First-principles data

Task: estimate the r2SCAN result for Mg2CoAuN [P4/mmm].
Answer: ħω_p 4.45 eV, rms Fermi velocity ⟨v_F²⟩^(1/2) 6.61 ×10⁵ m/s, electrical resistivity times electron MFP 17.1 ×10⁻¹⁶ Ω m², minimum plasma frequency 2.54 eV, maximum plasma frequency 6.81 eV and ρλ along the most favorable axis 7.74 ×10⁻¹⁶ Ω m²

Task: estimate the HSE06 + spin-orbit coupling result for AlSb/Hg0.1875Cd0.8125Se on GaSb(110).
Answer: barrier height for holes going from AlSb to Hg0.1875Cd0.8125Se 0.979 eV, computed band gap of AlSb 1.433 eV and computed band gap of Hg0.1875Cd0.8125Se 1.038 eV

Q: What does HSE12s give for WPd6Au2 [C2/m]?
A: The density of states within about 0.2 eV of the Fermi energy is 0.537 states/eV per atom.

Task: estimate the r2SCAN result for Mg2Ir2Ga [Immm].
Answer: ρλ along the worst axis 27.6 ×10⁻¹⁶ Ω m²

Task: estimate the r2SCAN result for BaIrPtS6 [P312].
Answer: average volume per atom 25.3 Å³ per atom

Q: What does SOGGA give for CoNiCu2 [P-6m2]?
A: The net magnetization is 0.44 Bohr magnetons per atom.

Task: estimate the r2SCAN+rVV10 result for K2Li2PuSe4 [C2/m].
Answer: average K Bader charge 0.81 e, average Li Bader charge 0.87 e, average Pu Bader charge 1.82 e and average Se Bader charge -1.29 e

Task: estimate the r2SCAN+rVV10 with HSE06 band edges result for K(Ba) in BaB2Se4 [Cccm] (remark: further charges may be stable).
Answer: no. of unpaired electrons for defect charge 0 1 and no. of unpaired electrons for defect charge -1 0.00

Task: estimate the r2SCAN result for Sr2Pt2GaSn3 [Cm].
Answer: occupation n_5s per Sn atom 1.5, mean energy of the filled tin 5s states measured from the Fermi level -7.43 eV, occupation n_5p per Sn atom 2.9 and mean energy of the filled tin 5p states measured from the Fermi level -3.03 eV

Task: estimate the r2SCAN+U+rVV10 result for LiFeBr4 [I-4].
Answer: computed min. direct gap 2.23 eV

Task: estimate the r2SCAN+U result for Cs2MnCr3F12 [R-3m].
Answer: Mn magnetic moment -4.26 μ_B and Cr magnetic moment 2.67 μ_B

Task: estimate the PBEsol result for CsNaCaH4 [I4mm] (remark: without LO-TO splitting).
Answer: highest-frequency Γ mode without LO–TO splitting 1218 1/cm